Formula & Symmetry & Case & Theory & Remark & Result \\
\hline
Mg3IrO6 & R-3 & - & r²SCAN shifted to the HSE06 gap & - & theoretical absorption threshold measured from the band-gap energy 0.15 eV; photon energy at which the direct absorption coefficient reaches 10 μm⁻¹ 2.25 eV; direct-transition absorption coefficient α(589 nm) 1.5 per μm; ideal solar cell efficiency for a 0.5 μm thick absorber with direct absorption only 19.8 % \\
C15H9BrCl2O & P21 & - & r²SCAN+rVV10 & - & EFG Vzz (O) -17.7 ×10²¹ V/m²; EFG asymmetry (O) 0.21; magnitude of the O quadrupole coupling constant 11.0 MHz; maximum oxygen nuclear quadrupole resonance (NQR) frequency 3.26 MHz; EFG Vzz (Br) 74.8 ×10²¹ V/m²; EFG asymmetry (Br) 0.14 \\
orthorhombic Ge2ON2(110) with a cubic Cu3NbS4(110) overlayer & - & - & r²SCAN+rVV10 & - & d_min (film–substrate) 1.86 angstrom \\
Zr5Ta & Cm & - & DFT-r2SCAN & - & modulus of elasticity in shear 33.5 GPa; Young's modulus 90.4 GPa; Poisson's ratio (μ) 0.35; mass density 7.90 g/cm^3; K 101 GPa; elastic anisotropy (universal index) 0.73 \\
BiCuInSe4 & P-3m1 & - & r²SCAN+rVV10 & - & V/N 26.7 Å^3/atom \\
Y2HfRh3 & P-3m1 & - & DFT-r2SCAN & - & modulus of elasticity in shear 32.3 GPa; Young's modulus 89.8 GPa; Poisson's ratio (μ) 0.39; mass density 9.69 g/cm^3; K 135 GPa; elastic anisotropy (universal index) 0.59 \\
Zn2SnSe4 & I-42m & (001) surface, ending in half a plane of Sn over 2 Se, from the bulk band edges & DFT-HSE06 & - & surface ionisation energy 5.67 eV \\
CdGa4As4S & R3m & - & r²SCAN+rVV10 & - & a-axis lattice thermal conductivity at 300 K (r2SCAN, phonon BTE) 18.45 W/m·K; lattice thermal cond. κ_latt ∥ b (T = 300 K, r2SCAN, Boltzmann eq.) 18.45 W/m·K; lattice contribution to the c-axis thermal conductivity at 300 K from Boltzmann transport theory at the r2SCAN level 9.05 W/m·K; cutoff MFP giving half of the total lattice thermal conductivity at 300 K by the BTE with the r2SCAN meta-GGA 79.8 nm; κL (avg., isotopically pure, 300 K, r2SCAN-BTE) 15.68 W/m·K; four-phonon scattering rate of heat-carrying phonons normalized to their total rate at 300 K (Boltzmann equation, r2SCAN functional) 15.3 % \\
RbCu2SnF8 & P-1 & - & DFT-r2SCAN & - & Cu magnetic moment 0.42 Bohr magnetons \\
ScTi4N4 & I4/m & - & DFT-r2SCAN & - & compression modulus 226 GPa \\
amorphous As49Ge5Se36.8S9.2 & - & - & DFT-HSE06 & a learned potential made the glass & theoretical energy gap excluding band tails 2.123 eV \\
LiBaGe2 & Pnma & - & DFT-r2SCAN & - & bulk resistivity at room temperature 35.0 μΩ cm \\
In2Se & P63/mmc & - & r²SCAN+rVV10 & - & imaginary part of the dielectric constant due to interband transitions at 0.5 eV 5.1; imaginary part of the dielectric constant due to interband transitions at 0.75 eV 4.4; imaginary part of the dielectric constant due to interband transitions at 1 eV 4.2; imaginary part of the dielectric constant due to interband transitions at 1.25 eV 15; imaginary part of the dielectric constant due to interband transitions at 1.5 eV 26; imaginary part of the dielectric constant due to interband transitions at 2 eV 27 \\
KScTeSe & R3m & at 300 K & r²SCAN+rVV10 & - & phonon frequency at which cumulative κ_lat reaches 50% of the total 65 cm⁻¹; phonon frequency at which cumulative κ_lat reaches 90% of the total 140 cm⁻¹ \\
CaInSe2 & P4/mmm & - & r²SCAN+rVV10 & - & calcium 3d density of states at the Fermi energy per eV per calcium atom 0.044; indium 5s density of states at the Fermi energy per eV per indium atom 0.46; indium 5p density of states at the Fermi energy per eV per indium atom 0.14; selenium 4p density of states at the Fermi energy per eV per selenium atom 0.21 \\
Ba3Pd4Sn2 & C2/m & - & DFT-r2SCAN & - & V/N 27.3 Å^3/atom \\